KErMo2O8 (Pbcn, No. 60) by r²SCAN shifted to the HSE06 gap (remark: 4f levels left out) -> absorption threshold for vertical transitions at α = 1 μm⁻¹ 5.21 eV, computed E_onset − E_g 0.23 eV, absorption threshold for vertical transitions at α = 10 μm⁻¹ 5.45 eV, α_direct at λ = 589 nm 0.00 per μm, ideal PCE at 0.5 μm absorber thickness (direct transitions only) 0.0 %
SrCu2(TeO3)2Cl2 (P21, No. 4) by DFT (r2SCAN) -> bulk modulus divided by modulus of rigidity 1.99, v_l 4.18 km s⁻¹, transverse acoustic velocity 2.29 km s⁻¹, mean sound speed 2.56 km s⁻¹, Debye temperature θ_D 298 K, κ_min 0.75 W/(m·K)